Calculated properties

strained cells' levels (r2SCAN, without spin-orbit coupling) run on ordered InTe₀.₅Se₀.₅ (P6̄m2) finished: hole deformation potential = 2.7 eV